Simulation summary

| Crystal | Space group | Case | Theory | Result |
|---|---|---|---|---|
| MgB2O4 (magnesium metaborate) | C2/c, monoclinic | conduction-band electrons | r2SCAN + spin-orbit coupling | S at carrier concentration 1e+18 cm⁻³ and T = 600 K -515 μV K⁻¹; S at carrier concentration 1e+19 cm⁻³ and T = 600 K -319 μV K⁻¹; S at carrier concentration 1e+20 cm⁻³ and T = 600 K -141 μV K⁻¹ |
| Sr3Y(BO3)3 (BOYS) | R-3, rhombohedral | conduction-band electrons | r2SCAN + spin-orbit coupling | S at carrier concentration 1e+18 cm⁻³ and T = 600 K -510 μV K⁻¹; S at carrier concentration 1e+19 cm⁻³ and T = 600 K -314 μV K⁻¹; S at carrier concentration 1e+20 cm⁻³ and T = 600 K -136 μV K⁻¹; S at carrier concentration 1e+21 cm⁻³ and T = 600 K -29 μV K⁻¹ |